First-principles data

Formula & Space group & Functional & Result \\
\hline
Sr4SbAs2 & I-42d, No. 122 & r2SCAN+rVV10 & interband ε2 (0.5 eV) 27; interband ε2 (0.75 eV) 8.2; interband ε2 (1 eV) 7.7; interband ε2 (1.25 eV) 3.1; interband ε2 (1.5 eV) 1.2; interband ε2 (2 eV) 0.17 \\
La2Cu4Ge3As & P4mm, No. 99 & DFT (r2SCAN) & interband ε2 (3 eV) 14; interband ε2 (5 eV) 10 \\
ScZr2Ru2 & Cmcm & DFT (r2SCAN) & interband ε2 (3 eV) 18; interband ε2 (5 eV) 12 \\
Sc4PS4 & I4/m, No. 87 & DFT (r2SCAN) & interband ε2 (0.5 eV) 5.0; interband ε2 (0.75 eV) 2.2; interband ε2 (1 eV) 1.3; interband ε2 (1.25 eV) 1.6; interband ε2 (1.5 eV) 3.3; interband ε2 (2 eV) 4.7 \\
MoRh4Pt4 & P1, No. 1 & DFT (r2SCAN) & interband ε2 (0.5 eV) 230; interband ε2 (0.75 eV) 139; interband ε2 (1 eV) 94; interband ε2 (1.25 eV) 72; interband ε2 (1.5 eV) 59; interband ε2 (2 eV) 38 \\
BaNi8P4 & I4/m & DFT (r2SCAN) & interband ε2 (0.5 eV) 67; interband ε2 (0.75 eV) 44; interband ε2 (1 eV) 39; interband ε2 (1.25 eV) 33; interband ε2 (1.5 eV) 23; interband ε2 (2 eV) 13 \\
Ti3Au2Al & P4/mmm, No. 123 & DFT (r2SCAN) & interband ε2 (0.5 eV) 54; interband ε2 (0.75 eV) 44; interband ε2 (1 eV) 26; interband ε2 (1.25 eV) 24; interband ε2 (1.5 eV) 21; interband ε2 (2 eV) 17 \\
NbO2 & C2/m, No. 12 & DFT (r2SCAN) & interband ε2 (0.5 eV) 13; interband ε2 (0.75 eV) 8.6; interband ε2 (1 eV) 5.5; interband ε2 (1.25 eV) 4.9; interband ε2 (1.5 eV) 5.6; interband ε2 (2 eV) 5.7 \\